With r2SCAN+rVV10, we obtain for Ag2ScAlSe4 (#31) a hole effective mass along the a axis of 0.67 m₀, a hole eff. mass (c direction) of 2.9 m₀ and a hole effective mass along the b axis of 12 m₀.

With r2SCAN meta-GGA, we obtain for Pd2RuF8 (C2/m) a hole effective mass along the b axis of 0.73 m₀.

With r2SCAN meta-GGA, we obtain for YNbO2(SeO3)2 (#64) a hole effective mass along the b axis of 1.2 m₀ and a hole effective mass along the a axis of 1.7 m₀.

With r2SCAN+rVV10, we obtain for Tl3La2YS6 (#12) an out-of-plane hole effective mass (⊥ ab) of 0.26 m₀, a hole effective mass along the a axis of 0.60 m₀ and a hole effective mass along the b axis of 0.60 m₀.

Calculations on K3BrCl2 (#164) with r2SCAN+rVV10 yield a hole effective mass mh* in the (001) plane of 2.9 m₀.

With r2SCAN+rVV10, we obtain for BaReCl6 (#148) a hole effective mass mh* in the (001) plane of 4.3 m₀ and a hole eff. mass (c direction) of 4.6 m₀.

With r2SCAN meta-GGA, we obtain for Ag6PdF8 (#162) a hole effective mass mh* in the (001) plane of 20 m₀ and a hole eff. mass (c direction) of 16 m₀.

With r2SCAN+U, we obtain for Mg4FeO5 (#2) a hole effective mass at 5° from [101] of 11 m₀ and a hole effective mass at 29° from [110] of 16 m₀.

With r2SCAN meta-GGA, we obtain for InAl2N3 (#36) a hole eff. mass (c direction) of 0.87 m₀, a hole effective mass along the b axis of 2.8 m₀ and a hole effective mass along the a axis of 2.9 m₀.

Calculations on Li2AgSbS4 (#82) with r2SCAN meta-GGA yield a hole effective mass mh* in the (001) plane of 1.4 m₀ and a hole eff. mass (c direction) of 2.7 m₀.

Calculations on TlYIn2O6 (#146) with r2SCAN meta-GGA yield a hole effective mass mh* in the (001) plane of 3.5 m₀ and a hole eff. mass (c direction) of 2.9 m₀.

Calculations on Rh2S3 (Pbcn) with r2SCAN meta-GGA yield a hole eff. mass (c direction) of 0.45 m₀, a hole effective mass along the b axis of 0.93 m₀ and a hole effective mass along the a axis of 1.8 m₀.

Calculations on Ac2MgVO6 (#148) with r2SCAN+U yield a hole effective mass mh* in the (001) plane of 17 m₀ and a hole eff. mass (c direction) of 18 m₀.

With r2SCAN+rVV10, we obtain for C14H14Cl2CoN4 (#4) a hole effective mass along the a axis of 49 m₀.

Calculations on C18H26 (#2) with r2SCAN+rVV10 yield a hole mass 17° off the ab-plane normal of 1.6 m₀, a hole effective mass at 21° from [1−1−1] of 2.3 m₀ and a hole effective mass at 9° from the a axis of 10 m₀.

With r2SCAN+rVV10, we obtain for C12H8ClNO2S2 (P-1) a hole effective mass along the b axis of 3.4 m₀ and a hole effective mass at 15° from [10−1] of 37 m₀.

Calculations on C8H22I6N2Sn2 (#15) with r2SCAN+rVV10 yield an effective hole mass along a direction tilted 3° from the c axis of 1.1 m₀, a m* of holes at 3° from the normal to (100) of 15 m₀ and a hole effective mass along the b axis of 24 m₀.

Calculations on ZnSnGe2O6 (#15) with r2SCAN meta-GGA yield an effective hole mass along a direction tilted 21° from the c axis of 2.0 m₀, a hole effective mass along the b axis of 2.6 m₀ and a hole effective mass at 11° from [101] of 9.6 m₀.

With r2SCAN+rVV10, we obtain for C26H32N8O6S2 (#2) a hole mass mh at 23° off the b-axis of 12 m₀ and a hole effective mass at 16° from [011] of 38 m₀.

Calculations on TlFeO2Br2 (Pmm2) with r2SCAN+U+rVV10 yield a hole effective mass along the b axis of 1.1 m₀, a hole effective mass along the a axis of 1.8 m₀ and a hole eff. mass (c direction) of 6.9 m₀.

With r2SCAN+rVV10, we obtain for SnHPO4 (P21/c) a hole effective mass along the b axis of 0.95 m₀, a hole mass 7° off the ab-plane normal of 0.98 m₀ and a hole effective mass at 7° from the a axis of 4.7 m₀.

Calculations on LiYMgCl6 (P-31c) with r2SCAN meta-GGA yield a hole effective mass mh* in the (001) plane of 8.3 m₀ and a hole eff. mass (c direction) of 0.86 m₀.

With r2SCAN+U, we obtain for Li2FeO2 (#12) a hole effective mass along the b axis of 3.0 m₀.

Calculations on FeVAsO6 (#102) with r2SCAN+U yield a hole effective mass mh* in the (001) plane of 6.4 m₀ and a hole eff. mass (c direction) of 26 m₀.

Calculations on Rb3Sc2TiTe6 (C2/m) with r2SCAN+rVV10 yield a hole effective mass along the b axis of 4.5 m₀, a hole effective mass at 5° from the a axis of 12 m₀ and a hole mass 5° off the ab-plane normal of 36 m₀.

Calculations on Pa2O5H2 (#65) with r2SCAN meta-GGA yield a hole eff. mass (c direction) of 0.39 m₀, a hole effective mass along the b axis of 1.4 m₀ and a hole effective mass along the a axis of 2.0 m₀.

Calculations on Na3Pm2AcS6 (#12) with r2SCAN+rVV10 yield an out-of-plane hole effective mass (⊥ ab) of 0.81 m₀, a hole effective mass along the a axis of 2.8 m₀ and a hole effective mass along the b axis of 2.9 m₀.

With r2SCAN meta-GGA, we obtain for NaZn2GaO4 (#121) a hole effective mass mh* in the (001) plane of 2.0 m₀ and a hole eff. mass (c direction) of 0.98 m₀.

Calculations on LaY2NpO8 (#10) with r2SCAN meta-GGA yield a hole eff. mass (c direction) of 0.56 m₀, a mh* normal to the bc plane of 8.9 m₀ and a hole effective mass along the b axis of 10 m₀.

With r2SCAN meta-GGA, we obtain for BaHg2TcF8 (#2) a hole effective mass at 7° from [1−10] of 28 m₀.

Calculations on NaScSi2O6 (#15) with r2SCAN meta-GGA yield a hole effective mass along the b axis of 1.8 m₀, a hole effective mass at 22° from [10−1] of 1.9 m₀ and a hole effective mass at 12° from [101] of 5.6 m₀.

Calculations on BaCaZr2O6 (P4/mmm) with r2SCAN meta-GGA yield a hole effective mass mh* in the (001) plane of 2.1 m₀ and a hole eff. mass (c direction) of 1.8 m₀.